crystal; space group; expt.; functional; remark; result
orthorhombic potassium sodium titanium fluoride (K2NaTiF6); Immm, #71; -; r2SCAN+U; -; "energy above hull 0.0 meV/atom; density 2.99 g/cm³"
monoclinic C10H9NO; P21, #4; -; r2SCAN+rVV10; -; "energy above hull 208 meV/atom; cohesive energy 5.11 eV/atom; density 1.37 g/cm³"
orthorhombic praseodymium nickel oxide (Pr2NiO4); Cmce, #64; -; r2SCAN+U; 4f levels left out; "energy above hull 11 meV/atom; density 7.19 g/cm³; net moment without 4f moments 0.00 μB per formula unit"
tetragonal Cs3Pb2I5Cl2; I4/mmm, #139; -; r2SCAN+rVV10; -; "energy above hull 82 meV/atom; cohesive energy 2.93 eV/atom; density 4.34 g/cm³; formation energy with spin-orbit coupling -1.351 eV/atom"
SrNiF4; I4/mcm; -; r2SCAN+U; -; "energy above hull 107 meV/atom; density 4.37 g/cm³"
monoclinic cerium plutonium chloride (CePuCl5); P21/m, #11; -; r2SCAN+rVV10; -; "energy above hull 34 meV/atom; cohesive energy 4.63 eV/atom; density 4.95 g/cm³"
monoclinic Li2MoOF5; Cm, #8; -; r2SCAN+U; -; "energy above hull 0.0 meV/atom; density 3.86 g/cm³"
monoclinic strontium silver gallium fluoride (Sr2AgGaF8); C2/m, #12; -; DFT-r2SCAN; -; "energy above hull 59 meV/atom; cohesive energy 4.61 eV/atom; density 4.52 g/cm³"
tetragonal potassium rhodium oxide (K4RhO5); I4, #79; -; DFT-r2SCAN; -; "energy above hull 10 meV/atom; cohesive energy 3.56 eV/atom; density 3.26 g/cm³"
tetragonal CeP2Se6; P42/m, #84; -; r2SCAN+rVV10; -; "energy above hull 0.0 meV/atom; cohesive energy 3.78 eV/atom; density 4.42 g/cm³"
Wadsley–Roth Nb12WO33; -; -; DFT-r2SCAN; -; "energy above hull 0.0 meV/atom; cohesive energy 6.73 eV/atom; density 4.75 g/cm³; formation energy with spin-orbit coupling -2.842 eV/atom"
cubic magnesium arsenide (Mg3As2); Ia-3, #206; density = 3.138 g/cm³ (Mn2O3 type, X-ray); DFT-r2SCAN; -; "energy above hull 0.0 meV/atom; cohesive energy 2.97 eV/atom; density 3.13 g/cm³"
Cs2RuP4O13; P-1; -; DFT-r2SCAN; -; "energy above hull 0.0 meV/atom; cohesive energy 5.12 eV/atom; density 3.64 g/cm³"
triclinic C16H18OS; P-1, #2; -; r2SCAN+rVV10; -; "energy above hull 151 meV/atom; cohesive energy 4.84 eV/atom; density 1.37 g/cm³"
rhombohedral Ba6P3N; R-3, #148; -; r2SCAN+rVV10; -; "energy above hull 70 meV/atom; cohesive energy 3.93 eV/atom; density 4.26 g/cm³"
double perovskite Gd2ZnTiO6; -; -; DFT-r2SCAN; -; "energy above hull 18 meV/atom; cohesive energy 6.37 eV/atom; density 7.47 g/cm³"
TbLuCu2O2Se2; P4mm; -; DFT-r2SCAN; 4f levels left out; "energy above hull 24 meV/atom; density 8.39 g/cm³"
orthorhombic SrCm2O4; Cmcm, #63; -; DFT-r2SCAN; -; "energy above hull 41 meV/atom; cohesive energy 6.27 eV/atom; density 9.48 g/cm³; net moment 0.00 μB per formula unit; formation energy with spin-orbit coupling -3.295 eV/atom"
hexagonal FeCm4OS6; P63mc, #186; -; DFT-r2SCAN; -; "energy above hull 40 meV/atom; cohesive energy 5.51 eV/atom; density 8.51 g/cm³; net moment 3 μB per formula unit; formation energy with spin-orbit coupling -2.127 eV/atom"
Zn3B7O13Cl; R3c; -; DFT-r2SCAN; -; "energy above hull 0.0 meV/atom; cohesive energy 5.94 eV/atom; density 3.88 g/cm³"
Li2Ca3MgSi2N6; C2/m; -; DFT-r2SCAN; -; "energy above hull 0.0 meV/atom; cohesive energy 4.75 eV/atom; density 2.96 g/cm³"
tetragonal rubidium vanadium chloride (Rb2VCl4); I4/mmm, #139; -; r2SCAN+U+rVV10; -; "energy above hull 9 meV/atom; density 3.08 g/cm³"
monoclinic Ca3YMn3O3(BO3)4; Pm, #6; -; r2SCAN+U; -; "energy above hull 17 meV/atom; density 3.80 g/cm³"
monoclinic Rb3YSb2Se6; C2/m, #12; -; r2SCAN+rVV10; -; "energy above hull 27 meV/atom; cohesive energy 3.59 eV/atom; density 4.84 g/cm³; formation energy with spin-orbit coupling -1.194 eV/atom"